DFT results

Task: estimate the HSE06 hybrid DFT result for a substitutional phosphorus atom complexed with the oxygen interstitial in diamond cubic Si.
Answer: net spin moment at charge +1 0 μB

Task: estimate the r2SCAN+D3(BJ) result for epsilon-InSe [P-6m2] (+3.38% shear strain between [1-100] and [0001]).
Answer: lowest zone-centre optic mode frequency (negative when imaginary) 15.11 cm⁻¹

Q: What does r2SCAN meta-GGA give for Mg5SSeTe3 [R3m, No. 160] (ε_[1-100] = +1.2%, uniaxial)?
A: The cell volume per atom is 30 Å^3/atom.

Q: What does r2SCAN meta-GGA give for the cesium rubidium fluoride Cs5RbF6 [C2/m, No. 12]?
A: The hull distance is 4 meV per atom, the cohesive energy of the solid is 3.64 eV atom⁻¹ and the mass density is 4.54 g/cc.

Q: What does r2SCAN+rVV10 give for the potassium thulium copper selenide KTm2Cu3Se5 [Cmcm, No. 63]?
A: The modulus of elasticity in shear is 33 GPa and the elastic modulus (E) is 84 GPa.

Task: estimate the r2SCAN+rVV10 result for BaAg2Bi2 [I4/mmm].
Answer: reflectivity at 450 nm 47 %, reflectivity at 550 nm 46 %, reflectivity at 633 nm 45 % and reflectivity at 650 nm 46 %

Q: What does r2SCAN+U and HSE06 give for the calcium indium vanadium fluoride CaInVF6 [P312, No. 149]?
A: The frequency ω of the strongest infrared-active mode is 475 cm⁻¹, the IR intensity of the most intense mode is 958 km/mol, the total integrated IR intensity is 2888 km/mol and the max. polar LO freq. is 563 cm⁻¹.

Q: What does GGA-PBEsol give for the Mo-Rh-Co compound Mo2RhCo [Pmmm, No. 47] (ε_[001] = +3.6%, uniaxial)?
A: The N(E) within ~0.2 eV of E_F is 0.698 states/eV per atom, the mean magnitude of the group velocity on the Fermi surface is 4.257 10⁵ m/s, the energy difference ΔE with respect to the unstrained lattice is 22.62 meV per atom and the uniaxial tensile stress (negative in compression) is 13.89 GPa.